We ran r2SCAN on cubic GaIrFeTa [F$\bar{4}$3m, #216] and found that its Ta 5d orbital occupancy per atom is 3.9, its barycentre of the filled part of the Ta 5d band referenced to the Fermi energy is -3.46 eV, its Fe 3d orbital occupancy per atom is 6.9, its barycentre of the filled part of the Fe 3d band referenced to the Fermi energy is -1.95 eV, its Ir 5d orbital occupancy per atom is 7.9 and its barycentre of the filled part of the Ir 5d band referenced to the Fermi energy is -3.85 eV.
Experiment gives Pb5Ge3O11 (P3) a refractive index of 2.142 (mean index). When trigonal PGO [P3, #143] is calculated with r2SCAN shifted to the HSE06 gap, the n(0) is 2.05, the high-frequency dielectric constant is 4.19, the real refractive index (589 nm) is 2.11, the birefringence in the long-wavelength limit is 0.012, the double refraction for 589 nm light is 0.013 and the constringence is 21.
When $\mathrm{B_{i}}$ migration in ordered ferroelectric Hf$_{0.5}$Zr$_{0.5}$O$_{2}$ (q=+3) is calculated with RPA+ on r2SCAN's orbitals (remark: this method missed its lab check), the migration energy barrier in the [1 0 0] direction is 0.80 eV.
When orthorhombic ZnYKSe$_{3}$ [Cmcm, #63] is calculated with HSE06, the calculated bandgap energy is 3.01 eV.